Computed values

AgTaxSb1−xO3 (x = 0.75)–KxNa1−xNbO3 (x = 0.5) heterointerface on K0.5Na0.5NbO3(001)
functional: a dielectric-dependent hybrid + spin-orbit coupling
barrier height for holes going from AgTa0.75Sb0.25O3 to K0.5Na0.5NbO3: 0.411 eV
calculated bandgap of AgTa0.75Sb0.25O3: 3.424 eV
calculated bandgap of K0.5Na0.5NbO3: 3.067 eV

BaZrxGe1−xO3 (x = 0.25)–YScxLu1−xO3 (x = 0.25) heterointerface on KNbO3(001)
functional: a dielectric-dependent hybrid + spin-orbit coupling
barrier height for holes going from BaZr0.25Ge0.75O3 to YSc0.25Lu0.75O3: -0.969 eV
calculated bandgap of BaZr0.25Ge0.75O3: 3.749 eV
calculated bandgap of YSc0.25Lu0.75O3: 6.435 eV

β-(AlxGa1−x)2O3 (x = 0.75)–β-(AlxGa1−x)2O3 (x = 0.625) heterointerface on β-Al1.25Ga0.75O3(010)
functional: a dielectric-dependent hybrid + spin-orbit coupling
remark: this method failed a lab check: barrier for holes
barrier height for holes going from β-Al1.5Ga0.5O3 to β-Al1.25Ga0.75O3: -0.078 eV

BaSnO3–LaxBi1−xScO3 (x = 0.5) heterointerface on BaSnO3(001)
functional: a dielectric-dependent hybrid + spin-orbit coupling
barrier height for holes going from BaSnO3 to La0.5Bi0.5ScO3: -1.419 eV
calculated bandgap of BaSnO3: 3.031 eV
calculated bandgap of La0.5Bi0.5ScO3: 3.858 eV